formula & space group & functional & result \\
\hline
NbMnB4 & Pbam & r2SCAN meta-GGA & volume of the conventional unit cell (Z = 4) 203.8 Å³ \\
CaCu2In2S5 & P1 & PET-OMAD-S (machine-learned potential) & volume of the conventional unit cell 446.5 Å³; number of formula units Z 2 \\